Computed values

## rock salt praseodymium nitride (Fm-3m)
hybrid DFT (HSE06) results
electrical conductivity per relaxation time σ/τ of the undoped material at room temperature: 0.00012 ×10¹⁸ per Ω m s
electrical conductivity per relaxation time σ/τ of the undoped material at 600 K: 0.069 ×10¹⁸ per Ω m s
electrical conductivity per relaxation time σ/τ of the undoped material at 900 K: 0.78 ×10¹⁸ per Ω m s

## TaRhGe (Pnma)
HSE06 + SOC results
undoped electrical conductivity over relaxation time along the c axis at room temperature: 30 ×10¹⁸ per Ω m s
undoped electrical conductivity over relaxation time along the c axis at 600 K: 31 ×10¹⁸ per Ω m s
undoped electrical conductivity over relaxation time along the c axis at 900 K: 34 ×10¹⁸ per Ω m s

## Cu2CdGeSe2S2 (C2)
r2SCAN + SOC results
remark: The undoped crystal's own electrons and holes change the coefficient by 10 μV/K or more up to 10¹⁸ per cm³ at 600 K and up to 10¹⁹ at 900 K, and the second set's often at heavier doping and lower temperature too. Those values, of which some even have their sign reversed, hang on the gap, and on giving electrons and holes the same relaxation time. r2SCAN usually makes a gap too narrow. HSE06 gives these bands a gap of 1.18 eV
σ/τ (undoped, best-conducting axis, 300 K): 0.00040 ×10¹⁸ per Ω m s
σ/τ (undoped, best-conducting axis, 600 K): 0.080 ×10¹⁸ per Ω m s
σ/τ (undoped, best-conducting axis, 900 K): 0.56 ×10¹⁸ per Ω m s
σ2/τ (undoped, 300 K): 0.00033 ×10¹⁸ per Ω m s
σ2/τ (undoped, 600 K): 0.068 ×10¹⁸ per Ω m s
σ2/τ (undoped, 900 K): 0.50 ×10¹⁸ per Ω m s

## Tl2O (thallium(I) oxide) (R-3m)
r2SCAN + SOC results
remark: The undoped crystal's own electrons and holes change the coefficient by 10 μV/K or more up to 10¹⁸ per cm³ at 600 K and up to 10¹⁹ at 900 K, and the second set's often at heavier doping and lower temperature too. Those values, of which some even have their sign reversed, hang on the gap, and on giving electrons and holes the same relaxation time. r2SCAN usually makes a gap too narrow. HSE06 gives these bands a gap of 0.89 eV
electrical conductivity per relaxation time σ/τ of the undoped material at 600 K: 0.032 ×10¹⁸ per Ω m s
electrical conductivity per relaxation time σ/τ of the undoped material at 900 K: 0.54 ×10¹⁸ per Ω m s

## La2Zn6Ge3 (P-62m)
r2SCAN + SOC results
remark: The undoped crystal's own electrons and holes change the coefficient by 10 μV/K or more up to 10²⁰ per cm³ at 300 K, up to 10²⁰ at 600 K and up to 10²¹ at 900 K, and the second set's often at heavier doping and lower temperature too. Those values, of which some even have their sign reversed, hang on the overlap, and on giving electrons and holes the same relaxation time. r2SCAN can close a real gap. HSE06 gives these bands no gap
electrical conductivity per relaxation time σ/τ of the undoped material at room temperature: 39 ×10¹⁸ per Ω m s
electrical conductivity per relaxation time σ/τ of the undoped material at 600 K: 43 ×10¹⁸ per Ω m s
electrical conductivity per relaxation time σ/τ of the undoped material at 900 K: 49 ×10¹⁸ per Ω m s

## Ba3V2Se8 (R-3m)
r2SCAN + SOC results
remark: The undoped crystal's own electrons and holes change the coefficient by 10 μV/K or more up to 10¹⁸ per cm³ at 900 K, and the second set's often at heavier doping and lower temperature too. Those values hang on the gap, and on giving electrons and holes the same relaxation time. r2SCAN usually makes a gap too narrow. HSE06 gives these bands a gap of 1.50 eV
intrinsic electrical conductivity in the a direction divided by the relaxation time at 600 K: 0.0018 ×10¹⁸ per Ω m s
intrinsic electrical conductivity in the a direction divided by the relaxation time at 900 K: 0.058 ×10¹⁸ per Ω m s
undoped electrical conductivity over relaxation time along the c axis at 600 K: 0.00027 ×10¹⁸ per Ω m s
undoped electrical conductivity over relaxation time along the c axis at 900 K: 0.014 ×10¹⁸ per Ω m s

## Hf2TiNi2Pd2As4 (Pm)
HSE06 + SOC results
electrical conductivity per relaxation time σ/τ of the undoped material at room temperature: 15 ×10¹⁸ per Ω m s
electrical conductivity per relaxation time σ/τ of the undoped material at 600 K: 18 ×10¹⁸ per Ω m s
electrical conductivity per relaxation time σ/τ of the undoped material at 900 K: 22 ×10¹⁸ per Ω m s

## YCuZnAs2 (P3m1)
r2SCAN + SOC results
remark: The undoped crystal's own electrons and holes change the coefficient by 10 μV/K or more up to 10¹⁸ per cm³ at 300 K, up to 10¹⁹ at 600 K and up to 10²⁰ at 900 K, and the second set's often at heavier doping and lower temperature too. Those values hang on the gap, and on giving electrons and holes the same relaxation time. r2SCAN usually makes a gap too narrow. HSE06 gives these bands a gap of 0.37 eV
intrinsic electrical conductivity in the a direction divided by the relaxation time at room temperature: 0.15 ×10¹⁸ per Ω m s
intrinsic electrical conductivity in the a direction divided by the relaxation time at 600 K: 1.5 ×10¹⁸ per Ω m s
intrinsic electrical conductivity in the a direction divided by the relaxation time at 900 K: 4.7 ×10¹⁸ per Ω m s
undoped electrical conductivity over relaxation time along the c axis at room temperature: 0.088 ×10¹⁸ per Ω m s
undoped electrical conductivity over relaxation time along the c axis at 600 K: 0.93 ×10¹⁸ per Ω m s
undoped electrical conductivity over relaxation time along the c axis at 900 K: 2.9 ×10¹⁸ per Ω m s

## CaSc2Te4 (P2/m)
r2SCAN + SOC results
remark: The undoped crystal's own electrons and holes change the coefficient by 10 μV/K or more up to 10¹⁸ per cm³ at 300 K, up to 10¹⁹ at 600 K and up to 10²⁰ at 900 K, and the second set's often at heavier doping and lower temperature too. Those values hang on the gap, and on giving electrons and holes the same relaxation time. r2SCAN usually makes a gap too narrow. HSE06 gives these bands a gap of 0.54 eV
smallest principal value of intrinsic σ/τ at room temperature: 0.015 ×10¹⁸ per Ω m s
smallest principal value of intrinsic σ/τ at 600 K: 0.27 ×10¹⁸ per Ω m s
smallest principal value of intrinsic σ/τ at 900 K: 0.97 ×10¹⁸ per Ω m s

## ordered CuAlSe1.5S0.5 (C2)
r2SCAN + SOC results
electrical conductivity per relaxation time σ/τ of the undoped material at 900 K: 0.00020 ×10¹⁸ per Ω m s

## Sb2Te5 (C2/m)
r2SCAN + SOC results
remark: The undoped crystal's own electrons and holes change the coefficient by 10 μV/K or more up to 10¹⁹ per cm³ at 600 K and up to 10¹⁹ at 900 K, and the second set's often at heavier doping and lower temperature too. Those values, of which some even have their sign reversed, hang on the gap, and on giving electrons and holes the same relaxation time. r2SCAN usually makes a gap too narrow. HSE06 gives these bands a gap of 0.49 eV
electrical conductivity per relaxation time σ/τ of the undoped material at room temperature: 0.0054 ×10¹⁸ per Ω m s
electrical conductivity per relaxation time σ/τ of the undoped material at 600 K: 0.28 ×10¹⁸ per Ω m s
electrical conductivity per relaxation time σ/τ of the undoped material at 900 K: 1.3 ×10¹⁸ per Ω m s

## ordered CdSnAs1.5P0.5 (C2)
r2SCAN + SOC results
remark: The undoped crystal's own electrons and holes change the coefficient by 10 μV/K or more up to 10¹⁸ per cm³ at 300 K, up to 10¹⁹ at 600 K and up to 10¹⁹ at 900 K, and the second set's often at heavier doping and lower temperature too. Those values, of which some even have their sign reversed, hang on the gap, and on giving electrons and holes the same relaxation time. r2SCAN usually makes a gap too narrow. HSE06 gives these bands a gap of 0.50 eV
σ/τ (undoped, best-conducting axis, 300 K): 0.045 ×10¹⁸ per Ω m s
σ/τ (undoped, best-conducting axis, 600 K): 0.48 ×10¹⁸ per Ω m s
σ/τ (undoped, best-conducting axis, 900 K): 1.3 ×10¹⁸ per Ω m s
σ2/τ (undoped, 300 K): 0.034 ×10¹⁸ per Ω m s
σ2/τ (undoped, 600 K): 0.39 ×10¹⁸ per Ω m s
σ2/τ (undoped, 900 K): 1.1 ×10¹⁸ per Ω m s

## SrIn2P2 (R-3m)
HSE06 + SOC results
electrical conductivity per relaxation time σ/τ of the undoped material at 600 K: 0.00022 ×10¹⁸ per Ω m s
electrical conductivity per relaxation time σ/τ of the undoped material at 900 K: 0.0091 ×10¹⁸ per Ω m s

## Sr3Al2Ge4 (C2/m)
r2SCAN + SOC results
remark: The undoped crystal's own electrons and holes change the coefficient by 10 μV/K or more up to 10¹⁹ per cm³ at 300 K, up to 10²⁰ at 600 K and up to 10²⁰ at 900 K, and the second set's often at heavier doping and lower temperature too. Those values, of which some even have their sign reversed, hang on the overlap, and on giving electrons and holes the same relaxation time. r2SCAN can close a real gap. HSE06 gives these bands no gap
σ/τ (undoped, best-conducting axis, 300 K): 6.5 ×10¹⁸ per Ω m s
σ/τ (undoped, best-conducting axis, 600 K): 9.7 ×10¹⁸ per Ω m s
σ/τ (undoped, best-conducting axis, 900 K): 14 ×10¹⁸ per Ω m s
σ2/τ (undoped, 300 K): 4.6 ×10¹⁸ per Ω m s
σ2/τ (undoped, 600 K): 7.1 ×10¹⁸ per Ω m s
σ2/τ (undoped, 900 K): 11 ×10¹⁸ per Ω m s

## ordered Hg0.25Zn0.75Se (Pmn21)
HSE06 + SOC results
intrinsic electrical conductivity in the a direction divided by the relaxation time at 900 K: 0.00020 ×10¹⁸ per Ω m s
ratio of b-axis electrical conductivity to relaxation time at 900 K without doping: 0.00019 ×10¹⁸ per Ω m s
undoped electrical conductivity over relaxation time along the c axis at 900 K: 0.00022 ×10¹⁸ per Ω m s

## alpha-arsenic tritelluride
HSE06 + SOC results
σ/τ (undoped, best-conducting axis, 300 K): 7.9e-05 ×10¹⁸ per Ω m s
σ/τ (undoped, best-conducting axis, 600 K): 0.056 ×10¹⁸ per Ω m s
σ/τ (undoped, best-conducting axis, 900 K): 0.65 ×10¹⁸ per Ω m s
σ2/τ (undoped, 300 K): 3.5e-05 ×10¹⁸ per Ω m s
σ2/τ (undoped, 600 K): 0.025 ×10¹⁸ per Ω m s
σ2/τ (undoped, 900 K): 0.30 ×10¹⁸ per Ω m s

## β-gold monoselenide
r2SCAN + SOC results
remark: The undoped crystal's own electrons and holes change the coefficient by 10 μV/K or more up to 10²⁰ per cm³ at 300 K, up to 10²⁰ at 600 K and up to 10²⁰ at 900 K, and the second set's often at heavier doping and lower temperature too. Those values, of which some even have their sign reversed, hang on the overlap, and on giving electrons and holes the same relaxation time. r2SCAN can close a real gap. HSE06 gives these bands a gap of 0.15 eV
electrical conductivity per relaxation time σ/τ of the undoped material at room temperature: 7.0 ×10¹⁸ per Ω m s
electrical conductivity per relaxation time σ/τ of the undoped material at 600 K: 12 ×10¹⁸ per Ω m s
electrical conductivity per relaxation time σ/τ of the undoped material at 900 K: 19 ×10¹⁸ per Ω m s

## AgSbTeO6 (P-31c)
r2SCAN + SOC results
remark: The undoped crystal's own electrons and holes change the coefficient by 10 μV/K or more up to 10¹⁸ per cm³ at 600 K and up to 10²⁰ at 900 K, and the second set's often at heavier doping and lower temperature too. Those values, of which some even have their sign reversed, hang on the gap, and on giving electrons and holes the same relaxation time. r2SCAN usually makes a gap too narrow. HSE06 gives these bands a gap of 1.85 eV
electrical conductivity per relaxation time σ/τ of the undoped material at 600 K: 0.028 ×10¹⁸ per Ω m s
electrical conductivity per relaxation time σ/τ of the undoped material at 900 K: 0.37 ×10¹⁸ per Ω m s

## rucklidgeite (PbBi2Te4)
r2SCAN + SOC results
remark: The undoped crystal's own electrons and holes change the coefficient by 10 μV/K or more up to 10¹⁹ per cm³ at 300 K, up to 10²⁰ at 600 K and up to 10²⁰ at 900 K, and the second set's often at heavier doping and lower temperature too. Those values hang on the gap, and on giving electrons and holes the same relaxation time. r2SCAN usually makes a gap too narrow. HSE06 gives these bands a gap of 0.11 eV
intrinsic electrical conductivity in the a direction divided by the relaxation time at room temperature: 0.58 ×10¹⁸ per Ω m s
intrinsic electrical conductivity in the a direction divided by the relaxation time at 600 K: 3.4 ×10¹⁸ per Ω m s
intrinsic electrical conductivity in the a direction divided by the relaxation time at 900 K: 7.5 ×10¹⁸ per Ω m s
undoped electrical conductivity over relaxation time along the c axis at room temperature: 0.10 ×10¹⁸ per Ω m s
undoped electrical conductivity over relaxation time along the c axis at 600 K: 0.73 ×10¹⁸ per Ω m s
undoped electrical conductivity over relaxation time along the c axis at 900 K: 1.9 ×10¹⁸ per Ω m s

## SrCaZnP2 (Cmc21)
HSE06 + SOC results
intrinsic electrical conductivity in the a direction divided by the relaxation time at 600 K: 0.00076 ×10¹⁸ per Ω m s
intrinsic electrical conductivity in the a direction divided by the relaxation time at 900 K: 0.031 ×10¹⁸ per Ω m s
ratio of b-axis electrical conductivity to relaxation time at 600 K without doping: 8.8e-05 ×10¹⁸ per Ω m s
ratio of b-axis electrical conductivity to relaxation time at 900 K without doping: 0.0032 ×10¹⁸ per Ω m s
undoped electrical conductivity over relaxation time along the c axis at 600 K: 0.00035 ×10¹⁸ per Ω m s
undoped electrical conductivity over relaxation time along the c axis at 900 K: 0.015 ×10¹⁸ per Ω m s

## CuPtRhS4 (Imma)
r2SCAN + SOC results
remark: The undoped crystal's own electrons and holes change the coefficient by 10 μV/K or more up to 10¹⁹ per cm³ at 600 K and up to 10²⁰ at 900 K, and the second set's often at heavier doping and lower temperature too. Those values, of which some even have their sign reversed, hang on the gap, and on giving electrons and holes the same relaxation time. r2SCAN usually makes a gap too narrow. HSE06 gives these bands a gap of 1.32 eV
electrical conductivity per relaxation time σ/τ of the undoped material at 600 K: 0.039 ×10¹⁸ per Ω m s
electrical conductivity per relaxation time σ/τ of the undoped material at 900 K: 0.57 ×10¹⁸ per Ω m s

## HgP2 (Pna21)
HSE06 + SOC results
electrical conductivity per relaxation time σ/τ of the undoped material at 900 K: 8.7e-05 ×10¹⁸ per Ω m s

## CdInPSe (R3m)
HSE06 + SOC results
electrical conductivity per relaxation time σ/τ of the undoped material at 900 K: 0.0015 ×10¹⁸ per Ω m s

## alpha-Na2PtO3 (C2/c)
r2SCAN + SOC results
electrical conductivity per relaxation time σ/τ of the undoped material at 900 K: 0.00012 ×10¹⁸ per Ω m s